DFT results

crystal; space group; method; result
orthorhombic Hf3ZrC3N; Pmmm, No. 47; MACE-MPA-0 (machine-learned potential); cell volume (Z = 1) 99.33 Å³
SnSi3Ge4; Amm2; GGA-PBE; cell volume (16 atoms) 380.9 Å³
tetragonal manganese niobate; P42/mnm, No. 136; GGA-PBEsol; "cell volume (18 atoms) 206.6 Å³; volume per atom 11.48 Å³"
trigonal zirconium disulfide; P-3m1, No. 164; PBE+D3(BJ); cell volume (3 atoms) 65.34 Å³
orthorhombic ordered W1.5Mo0.5B; Fmm2, No. 42; r²SCAN; "cell volume 293.5 Å³; number of atoms in the cell 24; volume per atom 12.23 Å³"
tetragonal Hf4NbC5; I4/m, No. 87; PET-OMat-S (machine-learned potential); "cell volume 245.5 Å³; number of formula units Z 2; volume per atom 12.27 Å³"
Ba2Ca2Ag4TeS3F4; I4mm; SevenNet-l3i5 (machine-learned potential); cell volume (32 atoms) 664.3 Å³
hexagonal CaGaIn; P63/mmc, No. 194; GGA-PBEsol; "cell volume 280.8 Å³; number of formula units Z 4; volume per atom 23.40 Å³"
trigonal Nb6C2N; P312, No. 149; MACE-MPA-0 (machine-learned potential); "cell volume 126.2 Å³; number of atoms in the cell 9; volume per atom 14.02 Å³"
monoclinic Li2YAsO4; P2/m, No. 10; GGA-PBEsol; "cell volume 89.73 Å³; number of atoms in the cell 8"
L12 Pt3Al; -; GGA-PBEsol; "cell volume 57.99 Å³; number of formula units Z 1"
tetragonal CeCu2Sn2; I4/mmm, No. 139; MS1; cell volume (10 atoms) 208.8 Å³
CoIrZnGa; F-43m; r²SCAN; "cell volume 202.7 Å³; number of formula units Z 4"
tetragonal WSO6; P4mm, No. 99; SevenNet-0 (machine-learned potential); "cell volume 102.1 Å³; number of atoms in the cell 8"
orthorhombic Ta2NbVO10; Pmm2, No. 25; r²SCAN; cell volume (Z = 1) 168.5 Å³
monoclinic YBAlN3; P21, No. 4; GGA-PBE; "cell volume 124.6 Å³; number of formula units Z 2; volume per atom 10.39 Å³"